With r²SCAN, we obtain for calcite-type InBO3 a total magnetic moment of 0.00 μB per formula unit. Calculations on Co3Ir (space group Pmm2) with r²SCAN yield a total magnetic moment of 6.31 μB per formula unit. Calculations on CaSr3Sb2O9 (space group P-3m1) with r²SCANh yield a total magnetic moment of 0.00 μB per formula unit. With rev-vdW-DF2, we obtain for Zr2BBr2 (space group P-3m1) a total magnetic moment of 0.00 μB per formula unit. Calculations on MnFeCo3Pt3 (space group P4mm) with WC (remark: another spin order may be lower) yield a total magnetic moment of 11.98 μB per formula unit. With r²SCAN, we obtain for Ir6Os2HfSc (space group Amm2) a total magnetic moment of 0.00 μB per formula unit. Calculations on Ba2AgNpS5 (space group Cmc21) with r²SCAN+rVV10 yield a total magnetic moment of 0.00 μB per formula unit. With HSE06+D3, we obtain for InBiTeSe2 (space group R3m) a total magnetic moment of 0.00 μB per formula unit. Calculations on Fe8ZnC (space group C2/m) with r²SCAN yield a total magnetic moment of 19.83 μB per formula unit. With GGA-PBEsol, we obtain for Pd2KTe2 (space group I4/mmm) a total magnetic moment of 0.00 μB per formula unit. Calculations on AlCu2Co3 (space group C2/m) with GGA-PBEsol (remark: another spin order may be lower) yield a total magnetic moment of 3.87 μB per formula unit. Calculations on In2HgSe4 (space group P-4m2) with HSE06+D3 yield a total magnetic moment of 0.00 μB per formula unit. With vdW-DF2, we obtain for TiTe3 (space group P4/mmm) (remark: another spin order may be lower) a total magnetic moment of 2.01 μB per formula unit. Calculations on Ni2Pd2Co3 (space group R3m) with PW91 (remark: another spin order may be lower) yield a total magnetic moment of 7.22 μB per formula unit. Calculations on Ge3Se4 (space group P21/c) with optB86b-vdW yield a total magnetic moment of 0.00 μB per formula unit. Calculations on Ta2Se (space group P4/nmm) with GGA-PBE yield a total magnetic moment of 0.00 μB per formula unit. Calculations on Mo5Mn (space group Cmmm) with WC (remark: not the ground state) yield a total magnetic moment of 1.69 μB per formula unit. Calculations on Cu2Te3 (space group C2/m) with optB86b-vdW yield a total magnetic moment of 0.00 μB per formula unit. With r²SCAN, we obtain for C40 NbSi2 (space group P6222) a total magnetic moment of 0.00 μB per formula unit. Calculations on Fe2CuAl3 (space group P4/mmm) with LDA yield a total magnetic moment of 0.00 μB per formula unit. With GGA-PBE, we obtain for BeMgK2F6 (space group Fm-3m) a total magnetic moment of 0.00 μB per formula unit. With r²SCAN, we obtain for AlCuNi14 (space group Amm2) a total magnetic moment of 8.73 μB per formula unit. Calculations on TcFe2O5 (space group C2/c) with r²SCAN+U yield a total magnetic moment of 0.00 μB per formula unit. With GGA-PBEsol, we obtain for AlNi4Y2Si3 (space group P-4m2) a total magnetic moment of 0.00 μB per formula unit.